DFT results

KYSiS₄ [P2₁], evaluated at temperature T = 300 K by r2SCAN meta-GGA => median mean free path (MFP) of heat-conducting phonons 14 nm, median group velocity of heat-carrying phonons 2.4 km s⁻¹, median heat-carrier lifetime 5.0 ps
Ca₁₁Fe₂N₁₀ [Cm], evaluated at temperature T = 300 K by r2SCAN meta-GGA => median mean free path (MFP) of heat-conducting phonons 19 nm, median group velocity of heat-carrying phonons 3.0 km s⁻¹, median heat-carrier lifetime 6.4 ps
praseodymium phosphate [P2₁/c], evaluated at temperature T = 600 K by r2SCAN meta-GGA => median mean free path (MFP) of heat-conducting phonons 9.8 nm, median group velocity of heat-carrying phonons 2.8 km s⁻¹, median heat-carrier lifetime 3.0 ps
CaGeSeO₆ [P312], evaluated at temperature T = 600 K by r2SCAN meta-GGA => median mean free path (MFP) of heat-conducting phonons 16 nm, median group velocity of heat-carrying phonons 3.8 km s⁻¹, median heat-carrier lifetime 4.2 ps
CaV₂O(PO₄)₂ [Pnma], evaluated at temperature T = 300 K by r2SCAN+U => median mean free path (MFP) of heat-conducting phonons 6.8 nm, median group velocity of heat-carrying phonons 2.8 km s⁻¹, median heat-carrier lifetime 2.3 ps
half-Heusler FeTiTe, evaluated at temperature T = 300 K by r2SCAN meta-GGA => median mean free path (MFP) of heat-conducting phonons 66 nm, median group velocity of heat-carrying phonons 3.1 km s⁻¹, median heat-carrier lifetime 17 ps
CaRuO3 [Cmcm], at 600 K by r2SCAN meta-GGA => median mean free path (MFP) of heat-conducting phonons 10 nm, median group velocity of heat-carrying phonons 3.6 km s⁻¹, median heat-carrier lifetime 2.7 ps
BaGeIrO6 [P312], at 300 K by r2SCAN meta-GGA => median mean free path (MFP) of heat-conducting phonons 25 nm, median group velocity of heat-carrying phonons 2.4 km s⁻¹, median heat-carrier lifetime 11 ps
ordered In₀.₅Al₀.₅Sb [R3m], evaluated at temperature T = 600 K by r2SCAN+rVV10 => median mean free path (MFP) of heat-conducting phonons 53 nm, median group velocity of heat-carrying phonons 2.0 km s⁻¹, median heat-carrier lifetime 30 ps
lithium selenate [R-3], evaluated at temperature T = 600 K by r2SCAN meta-GGA => median mean free path (MFP) of heat-conducting phonons 18 nm, median group velocity of heat-carrying phonons 2.5 km s⁻¹, median heat-carrier lifetime 6.7 ps
monoclinic gallium telluride, evaluated at temperature T = 600 K by r2SCAN+rVV10 => median mean free path (MFP) of heat-conducting phonons 31 nm, median group velocity of heat-carrying phonons 1.6 km s⁻¹, median heat-carrier lifetime 18 ps
BaSr4Te5 [I4/mmm], at 600 K by r2SCAN+rVV10 => median mean free path (MFP) of heat-conducting phonons 13 nm, median group velocity of heat-carrying phonons 1.7 km s⁻¹, median heat-carrier lifetime 6.8 ps
YVSe4 [P-1], at 600 K by r2SCAN+rVV10 => median mean free path (MFP) of heat-conducting phonons 18 nm, median group velocity of heat-carrying phonons 1.5 km s⁻¹, median heat-carrier lifetime 10 ps
Ga8BiAs7 [F-43m], at 600 K by r2SCAN meta-GGA => median mean free path (MFP) of heat-conducting phonons 50 nm, median group velocity of heat-carrying phonons 2.3 km s⁻¹, median heat-carrier lifetime 29 ps
epsilon-VO(PO4) [Cc], at 300 K by r2SCAN meta-GGA => median mean free path (MFP) of heat-conducting phonons 23 nm, median group velocity of heat-carrying phonons 3.3 km s⁻¹, median heat-carrier lifetime 6.1 ps
manganese selenate [Pnma], evaluated at temperature T = 300 K by r2SCAN+U => median mean free path (MFP) of heat-conducting phonons 8.6 nm, median group velocity of heat-carrying phonons 2.4 km s⁻¹, median heat-carrier lifetime 3.3 ps
CaMg2Al2N4 [Cm], at 300 K by r2SCAN meta-GGA => median mean free path (MFP) of heat-conducting phonons 38 nm, median group velocity of heat-carrying phonons 4.7 km s⁻¹, median heat-carrier lifetime 8.3 ps
NiCr2TiO6 [R3], at 300 K by r2SCAN+U => median mean free path (MFP) of heat-conducting phonons 89 nm, median group velocity of heat-carrying phonons 4.3 km s⁻¹, median heat-carrier lifetime 17 ps
La₄VOSe₆ [P6₃mc], evaluated at temperature T = 300 K by r2SCAN meta-GGA => median mean free path (MFP) of heat-conducting phonons 7.2 nm, median group velocity of heat-carrying phonons 1.5 km s⁻¹, median heat-carrier lifetime 4.4 ps
Ag₂BeSnTe₄ [I-42m], evaluated at temperature T = 300 K by r2SCAN+rVV10 => median mean free path (MFP) of heat-conducting phonons 40 nm, median group velocity of heat-carrying phonons 1.4 km s⁻¹, median heat-carrier lifetime 24 ps
SrSnS₂ [P2₁/c], evaluated at temperature T = 300 K by r2SCAN+rVV10 => median mean free path (MFP) of heat-conducting phonons 17 nm, median group velocity of heat-carrying phonons 1.7 km s⁻¹, median heat-carrier lifetime 10 ps
ordered Ga₀.₇₅Al₀.₂₅Sb [P-43m], evaluated at temperature T = 600 K by r2SCAN+rVV10 => median mean free path (MFP) of heat-conducting phonons 380 nm, median group velocity of heat-carrying phonons 2.4 km s⁻¹, median heat-carrier lifetime 170 ps
MgSbF₅ [P2₁/c], evaluated at temperature T = 300 K by r2SCAN meta-GGA => median mean free path (MFP) of heat-conducting phonons 9.5 nm, median group velocity of heat-carrying phonons 2.2 km s⁻¹, median heat-carrier lifetime 3.9 ps
antifluorite sodium selenide [Fm-3m], evaluated at temperature T = 300 K by r2SCAN+rVV10 => median mean free path (MFP) of heat-conducting phonons 14 nm, median group velocity of heat-carrying phonons 2.2 km s⁻¹, median heat-carrier lifetime 6.3 ps